Simulation summary

* Cd2Sb4SiSn (No. 82): GGA-PBEsol unit-cell volume 511.2 Å³, number of formula units Z 2